Q: What does r²SCAN with HSE06 band edges give for an antimony atom occupying a tellurium lattice site (Sb_Te) in trigonal CaTiTeO6 (P312, No. 149) (remark: further charges may be stable)?
A: The zero phonon line (electron capture at charge 0) is 2.92 eV, the relaxation energy (electron capture at charge 0) is 1.30 eV, the mean phonon energy (electron capture at charge 0) is 55 meV, the lower bound on the Huang Rhys factor (electron capture at charge 0) is 23.8, the classical barrier to nonradiative capture (electron capture at charge 0) is 0.50 eV and the emission peak if radiative (electron capture at charge 0) is 1.62 eV.

Task: estimate the r2SCAN meta-GGA result for cubic CaZn13 (Fm-3c, No. 226).
Answer: mean phonon frequency (Ca) 121 cm-1 and mean phonon frequency (Zn) 143 cm-1